DFT results

P1 Rb1 Zn1 (space group P6_3/mmc, No. 194)
functional: DFT-HSE06
calculated smallest direct band-gap energy Eg,dir: 1.50 eV

Ac1 Al1 F6 (space group R-3m, No. 166)
functional: r2SCAN0
calculated smallest direct band-gap energy Eg,dir: 11.37 eV
calculated density: 6.34 g cm⁻³
energy relative to competing phases: -2 meV per atom

Pt3 Se6 Sn2 (space group R3m, No. 160)
functional: DFT-HSE06
calculated smallest direct band-gap energy Eg,dir: 1.54 eV
calculated density: 6.97 g cm⁻³
energy relative to competing phases: 50 meV per atom

As1 B1 Ba2 H4 (space group R3m, No. 160)
functional: DFT-HSE06
calculated smallest direct band-gap energy Eg,dir: 1.63 eV

Sc4(SO4)5(S2O3) (space group P1)
functional: DFT-r2SCAN
calculated smallest direct band-gap energy Eg,dir: 3.79 eV

N1 Na1 Sn1 (space group P6_3mc, No. 186)
functional: DFT-r2SCAN
calculated smallest direct band-gap energy Eg,dir: 1.74 eV

C2 K1 O6 Sc1 (space group P-6, No. 174)
functional: r2SCANh
calculated smallest direct band-gap energy Eg,dir: 4.87 eV
calculated density: 2.62 g cm⁻³
energy relative to competing phases: 64 meV per atom

Na2C2O4 (space group Immm)
functional: DFT-HSE06
calculated smallest direct band-gap energy Eg,dir: 4.78 eV
calculated density: 2.26 g cm⁻³